First-principles data

formula, space group, method, mean E_vac for a set of vacancies [eV]
Zr4Mn3Fe3Ni2, P-6m2, r²SCAN, 2.36
BaPd2BiSb, P21/m, r2SCAN+rVV10, 1.22
Ni9Si, P-1, r²SCAN, 1.30
Ti4Mn3Fe3Ni2, P-6m2, r²SCAN, 1.79
TiMoAl2Si2, Amm2, r²SCAN, 1.48